DFT results

Crystal, Symmetry, Case, Method, Result, observed
monoclinic Cs-Pb compound CsPb, "C2/c, #15", -, DFT (PBE), computed E_g^dir 0.70 eV, -
cubic Li-In compound LiIn3, "Pm-3m, #221", -, r2SCAN+rVV10, density 6.49 g/cc; decomposition energy (negative if stable) 11 meV atom⁻¹; cohesive energy of the solid 2.58 eV/atom; total density of states (TDOS) at E_F 0.36 per eV per atom, -
LaZn2Ga2, I4/mmm, -, DFT (r2SCAN), magnetic moment 0.00 μB/atom, -
tetragonal tungsten hafnium silicide (WHfSi), "I4mm, #107", -, DFT (r2SCAN), mean atomic volume 16.7 Å³/atom, -
trigonal ferric oxide, "P-31c, #163", -, hybrid DFT (HSE06), formation energy from the elements -1.72 eV/atom, "Fe2O3 (R-3c): formation enthalpy -824.2 kJ/mol, or -1.708 eV/atom"
rhombohedral barium calcium nitride (BaCaN), "R3m, #160", -, DFT (r2SCAN), magnetic moment 0.00 μB/atom, -
orthorhombic germanium dichloride, "Pnma, #62", -, hybrid DFT (HSE06), computed E_gap 3.87 eV, -
tetragonal strontium calcium nitride (Sr2CaN2), "I4/mmm, #139", -, PW91, average DOS within approximately ±0.2 eV of the Fermi level 0.638 states/eV per atom, -
monoclinic aluminum phosphate, "Cc, #9", -, r2SCAN+rVV10, low-frequency dielectric constant 3.7, AlPO4 (phase not stated): static permittivity 3 (microwave dielectric ceramic)
YZn4Al4P8, P3m1, -, DFT (r2SCAN), formation energy from the elements -0.67 eV/atom, -
cubic zinc oxide, "F-43m, #216", -1% biaxial strain in the (001) plane, PET-OMAD-S+D3(BJ) (machine-learned potential), strain energy 0.652 meV atom⁻¹; mean in-plane stress σ_∥ (positive = tensile) -0.938 GPa, -
monoclinic iron germanide, -, -, "r2SCAN, from the Fermi surface", mean plasma energy ħω_p 4.48 eV, -
rhombohedral barium lead molybdenum oxide (Ba2PbMoO6), "R3, #146", -, DFT (r2SCAN), density 6.95 g/cc; decomposition energy (negative if stable) 79 meV atom⁻¹; cohesive energy of the solid 5.39 eV/atom, -
orthorhombic KOH·2H2O, "Pmm2, #25", -, r2SCAN+rVV10, density 2.01 g/cc; decomposition energy (negative if stable) 38 meV atom⁻¹; cohesive energy of the solid 3.57 eV/atom, -
half-Heusler VFeSb, -, -, DFT (r2SCAN), shear modulus of elasticity 44 GPa, -
tetragonal Ti2CN, "I41/amd, #141", -, PBEsol with the coupling to phonons, electronic specific heat coefficient γ 3.93 mJ/(mol K²), -